Simulation summary

Mg₈Hg₃PdS₁₂ (P1, no. 1) by r²SCAN -> crystal density 3.83 g/cc, formation energy ΔEcp relative to the most competing phases 107 meV per atom, E_coh 3.39 eV atom⁻¹
SrCa₅Ga₄As₈ (C2, no. 5) by HSE -> crystal density 4.315 g/cc, average nearest-neighbour interatomic distance 2.629 angstrom, cell parameter a 13.13 angstrom, unit-cell parameter b 10.20 angstrom, c 6.703 angstrom, conventional unit cell angle β 91.40 degrees
non-crystalline BaO/Al₂O₃-doped HfO₂ (12.6 mol% BaO and 4.7 mol% Al₂O₃) by r2SCAN+rVV10 (remark: a learned potential made the glass) -> volumetric mass density 8.26 g/cc
GeSi3O8 (Immm) by r²SCAN -> crystal density 4.82 g/cc, formation energy ΔEcp relative to the most competing phases 131 meV per atom, E_coh 5.94 eV atom⁻¹
LiCd₂GaS₄ (I4̄2m, no. 121) by r²SCAN -> crystal density 3.93 g/cc, formation energy ΔEcp relative to the most competing phases 6 meV per atom, E_coh 3.29 eV atom⁻¹
Mg₂IrO₄ (P2/m, no. 10) by r²SCAN -> crystal density 7.31 g/cc, formation energy ΔEcp relative to the most competing phases 51 meV per atom, E_coh 5.18 eV atom⁻¹, density of states at the Fermi level 0.19 per eV per atom
SrIn₂ (P6₃/mmc, no. 194) by r2SCAN+rVV10 -> crystal density 6.02 g/cc, E_coh 3.04 eV atom⁻¹, density of states at the Fermi level 0.098 per eV per atom
Mg6BiSb (Amm2) by r2SCAN+rVV10 (remark: elastically unstable) -> crystal density 4.02 g/cc